When Sn2S3 (space group R-3m) is calculated with rVV10, the volume of the conventional unit cell (hexagonal axes, Z = 3) is 359.9 Å³ and the volume per atom is 23.99 Å³. We ran mBEEF on PtW₂Ti (space group Ama2, no. 40) and found that its unit cell volume is 243.8 Å³ and its number of formula units Z is 4. When As₄Se₃SBr₄ (space group Cm, no. 8) is calculated with r2SCAN+D3(BJ), the volume of the unit cell (Z = 2) is 632.9 Å³ and the volume per atom is 26.37 Å³. We ran r2SCAN+rVV10 on AlZn₂Cd₂LiS₆ (space group P1, no. 1) and found that its unit cell volume is 256.0 Å³ and its number of atoms in the cell is 12. When TaNbC2 (space group P-1) is calculated with DFT-PBEsol, the volume of the unit cell (8 atoms) is 87.88 Å³ and the volume per atom is 10.99 Å³. We ran SOGGA11 on LiRh₂Zr (space group P4/mmm, no. 123) and found that its unit-cell volume is 59.62 Å³, its number of formula units Z is 1 and its volume per atom is 14.90 Å³. We ran DFT-r2SCAN on InAg₃Pt₄ (space group R3̄m, no. 166) and found that its conventional cell volume (hexagonal axes) is 392.4 Å³ and its number of atoms in the cell is 24. We ran DFT-r2SCAN on MoNb₂Hf (space group Fm3̄m, no. 225) and found that its conventional cell volume (16 atoms) is 288.5 Å³. When MoWS₄ (space group Cc, no. 9) is calculated with optB88-vdW, the conventional cell volume is 441.5 Å³ and the number of formula units Z is 4. When hexagonal K3Bi (space group P63/mmc) is calculated with PET-OMAD-S (machine-learned potential), the unit-cell volume is 352.4 Å³ and the number of formula units Z is 2. We ran DFT-r2SCAN on Al₄Cu₂Hf₃ (space group C2/m, no. 12) and found that its conventional cell volume is 299.7 Å³ and its number of atoms in the cell is 18. When CuAl (space group P6̄m2, no. 187) is calculated with DFT-r2SCAN, the unit cell volume (2 atoms) is 26.50 Å³. We ran PET-MAD-S 1.6 (machine-learned potential) on GeSb₂Te₄ (GST-124) (space group I4̄m2, no. 119) and found that its unit cell volume (14 atoms) is 445.2 Å³. When NiZrSi₂ (space group Pmn2₁, no. 31) is calculated with DFT-PBEsol, the unit cell volume (Z = 2) is 112.3 Å³. We ran r2SCAN+U+rVV10 on Fe₃O₃(OH)₃·H₂O (space group P1, no. 1) and found that its cell volume V is 238.5 Å³ and its number of formula units Z is 2. We ran HSE12s on InPt₃ (space group I4/mmm, no. 139) and found that its unit cell volume (8 atoms) is 129.2 Å³ and its volume per atom is 16.15 Å³. We ran EAM (force field) on L1₁-ordered CuPt and found that its unit cell volume (hexagonal axes) is 76.86 Å³ and its number of atoms in the cell is 6. We ran DFT-PBEsol on MgNiO2 (space group P4/mmm) and found that its unit cell volume (Z = 1) is 35.48 Å³. We ran DFT-r2SCAN on Nb₄CN₃ (space group P3m1, no. 156) and found that its cell volume V (16 atoms) is 177.0 Å³. We ran DFT-r2SCAN on MgBa (space group P4/mmm, no. 123) and found that its unit-cell volume (Z = 1) is 83.87 Å³. We ran DFT-PBEsol on Ga₂NiIr₂Ti₃Si (space group Amm2, no. 38) and found that its unit cell volume is 253.2 Å³ and its number of formula units Z is 2. We ran DFT-HSE06 on Ga₃InP₄ (space group P3m1, no. 156) and found that its volume of the conventional unit cell is 173.5 Å³ and its number of formula units Z is 1. We ran DFT (LDA) on PtCo (space group P4/nmm, no. 129) and found that its cell volume (4 atoms) is 50.39 Å³. When PbCoZrLi (space group F4̄3m, no. 216) is calculated with DFT-PBEsol, the cell volume V is 250.7 Å³, the number of atoms in the cell is 16 and the volume per atom is 15.67 Å³.